Computed values

Formula, Symmetry, Functional, Result
Co2Ru3Mo, "P-6m2, #187", PBEsol+DMFT, electronic specific heat coefficient 37.644 mJ/(mol K²)
Zn4Ba3Si2, "C2/m, #12", r2SCAN, energy above the convex hull 30 meV per atom; cohesive energy per atom 2.74 eV atom⁻¹; density of states at the Fermi level 0.49 per eV per atom; unrenormalized Sommerfeld coefficient γ0 10.44 mJ/(mol K²); crystal density 4.91 g/cm^3
ZnRh2W, "P4/mmm, #123", r2SCAN, energy above the convex hull 4 meV per atom; cohesive energy per atom 5.43 eV atom⁻¹; density of states at the Fermi level 0.49 per eV per atom; unrenormalized Sommerfeld coefficient γ0 4.64 mJ/(mol K²); crystal density 13.5 g/cm^3; spin-orbit-corrected formation energy per atom -0.338 eV atom⁻¹
RuMoV2, "P4/mmm, #123", PET-OMAD-S (machine-learned potential), 298.15 K entropy 105.76 J/(mol K)
InAu2Sb, "P-6m2, #187", r2SCAN, energy above the convex hull 0.0 meV per atom; cohesive energy per atom 3.11 eV atom⁻¹; density of states at the Fermi level 0.32 per eV per atom; unrenormalized Sommerfeld coefficient γ0 3.04 mJ/(mol K²); crystal density 11.43 g/cm^3; spin-orbit-corrected formation energy per atom -0.177 eV atom⁻¹
Ni4Rh5, "C2/m, #12", PBEsol+DMFT, electronic specific heat coefficient 63.162 mJ/(mol K²)
NiV3Hf2, "R-3m, #166", PBEsol+DMFT, electronic specific heat coefficient 17.808 mJ/(mol K²)
AlGaAg2Ba, "Imm2, #44", r2SCAN, energy above the convex hull 56 meV per atom; cohesive energy per atom 3.14 eV atom⁻¹; density of states at the Fermi level 0.33 per eV per atom; unrenormalized Sommerfeld coefficient γ0 3.95 mJ/(mol K²); crystal density 6.32 g/cm^3
CuY6S4, "Cmcm, #63", r2SCAN, energy above the convex hull 0.0 meV per atom; cohesive energy per atom 5.39 eV atom⁻¹; density of states at the Fermi level 0.50 per eV per atom; unrenormalized Sommerfeld coefficient γ0 13.1 mJ/(mol K²); crystal density 4.81 g/cm^3
ordered Ag2Ga0.5Al0.5, "P-1, #2", r2SCAN, energy above the convex hull 48 meV per atom; cohesive energy per atom 2.99 eV atom⁻¹; density of states at the Fermi level 0.25 per eV per atom; unrenormalized Sommerfeld coefficient γ0 1.77 mJ/(mol K²); crystal density 8.76 g/cm^3
MnSr3N3, "P63/m, #176", PBEsol+DMFT, electronic specific heat coefficient 48.272 mJ/(mol K²)
ZnTi2N, "Cmcm, #63", PBEsol+DMFT, electronic specific heat coefficient 6.116 mJ/(mol K²)
Sn2Ag2Mg2Ca, "R-3m, #166", r2SCAN, energy above the convex hull 15 meV per atom; cohesive energy per atom 2.88 eV atom⁻¹; density of states at the Fermi level 0.22 per eV per atom; unrenormalized Sommerfeld coefficient γ0 3.64 mJ/(mol K²); crystal density 5.57 g/cm^3; spin-orbit-corrected formation energy per atom -0.346 eV atom⁻¹
AlSr3N3, "P63/m, #176", r2SCAN, isochoric heat capacity CV at T = 50 K 32.9 J/(mol K); isochoric heat capacity CV at T = 100 K 76.3 J/(mol K); isochoric heat capacity CV at T = 200 K 123.2 J/(mol K); isochoric heat capacity CV at T = 298 K 144.2 J/(mol K); isochoric heat capacity CV at T = 600 K 165.2 J/(mol K); isochoric heat capacity CV at T = 1000 K 170.8 J/(mol K)
NbAmCu2Ra2O8, "P4/mmm, #123", r2SCAN, energy above the convex hull 15 meV per atom; cohesive energy per atom 5.48 eV atom⁻¹; density of states at the Fermi level 0.18 per eV per atom; unrenormalized Sommerfeld coefficient γ0 6.0 mJ/(mol K²); crystal density 8.92 g/cm^3; spin-orbit-corrected formation energy per atom -2.479 eV atom⁻¹
VSnS2, "R-3m, #166", r2SCAN, energy above the convex hull 104 meV per atom; cohesive energy per atom 4.28 eV atom⁻¹; density of states at the Fermi level 0.49 per eV per atom; unrenormalized Sommerfeld coefficient γ0 4.64 mJ/(mol K²); crystal density 4.70 g/cm^3; spin-orbit-corrected formation energy per atom -0.816 eV atom⁻¹